Calculated properties

1. Cd2SnSe3 (#164): SevenNet-0 (machine-learned potential) unit-cell volume (6 atoms) 150.6 Å³